With r2SCAN, we obtain for ordered CuAl0.5Ga0.5O2 in P-6m2 (superlattice period 2 + 2) a volume of 10 Å³/atom.
Calculations on Ba2SiO2S2 in P21/m with HSE06 yield a calculated least direct gap of 4.33 eV and a calculated band gap with spin-orbit coupling of 4.33 eV.
With r2SCAN+U+rVV10, we obtain for VSn2KF8 in P-1 a field gradient Vzz (K) of 3.65 ×10²¹ V/m², a field gradient's asymmetry (K) of 0.47, a quadrupole coupling size (K) of 5.32 MHz, a highest NQR line (K) of 2.75 MHz, a field gradient Vzz (Sn) of -19.0 ×10²¹ V/m² and a field gradient's asymmetry (Sn) of 0.28.
Calculations on Ba5B4O10F2 in C2/c with HSE06 yield a calculated least direct gap of 6.36 eV.
With r2SCAN+rVV10, we obtain for Na3BiO(OH)4·2H2O in P-1 a formation energy of -1.3 eV/atom.
With r2SCAN, we obtain for Sr2LuSbO6 in P21/c (no spin) a formation energy of -3.0 eV/atom.
With r2SCAN, we obtain for Al2CTe in I-42d a rms displacement along one axis at 0 K (Al) of 0.050 Å, a rms displacement along one axis at 0 K (C) of 0.054 Å and a rms displacement along one axis at 0 K (Te) of 0.035 Å.
With r2SCAN, we obtain for CaSiP2O8 in C2/m an electron Frohlich coupling of 4.09, an electron polaron binding of 216 meV, an electron polaron mass of 1.4 m_e, a hole Frohlich coupling of 8.10 and a mean longitudinal polar phonon of 50 meV.